First-principles data

CdCl2-type nickel(II) chloride by r2SCAN+U+rVV10 -> magnetic moment per atom 0.00 μB per atom
MnFe2Al3 (P4/mmm), at 8 GPa by PBEsol+SOC -> magnetic moment per atom 0.51 μB per atom
MnCu4S5 (I-4, No. 82), +2% biaxial strain in the (001) plane, other dimensions held by DFT (r2SCAN) (remark: doubtful: the smearing may have much effect on the result) -> magnetic moment per atom 0.11 μB per atom
AgCuAl2Se4 (I-42m, No. 121) by DFT (r2SCAN) -> magnetic moment per atom 0.00 μB per atom
NaCl-type scandium monocarbide by DFT (r2SCAN) -> magnetic moment per atom 0.00 μB per atom
MgCr2O(PO4)2 (Pnma) by r2SCAN+U -> magnetic moment per atom 0.43 μB per atom
NiTiTe2 (Cmce) by r2SCAN+rVV10 -> magnetic moment per atom 0.00 μB per atom
PbBiCu3O4 (P2/c, No. 13) by hybrid DFT (HSE06) -> magnetic moment per atom 0.00 μB per atom
W14Os3Ir15 (P1, No. 1) by DFT (r2SCAN) -> magnetic moment per atom 0.00 μB per atom
Rh3Pt4Zn2 (C2/m) by DFT (r2SCAN) -> magnetic moment per atom 0.06 μB per atom
YSc4Hf (Amm2, No. 38) by DFT (r2SCAN) -> magnetic moment per atom 0.32 μB per atom
Er4PtCd (F-43m, No. 216) by DFT (r2SCAN) (remark: 4f moments left out) -> magnetic moment per atom 0.00 μB per atom
KIn2AsSe2 (R3m, No. 160) by r2SCAN+rVV10 -> magnetic moment per atom 0.00 μB per atom
BaHfSe3 (Pnma) by r2SCANh -> magnetic moment per atom 0.00 μB per atom
lithium orthovanadate (Pmn21, No. 31) by r2SCAN+rVV10 -> magnetic moment per atom 0.00 μB per atom
LaCoC2 (Amm2, No. 38) by DFT (r2SCAN) -> magnetic moment per atom 0.00 μB per atom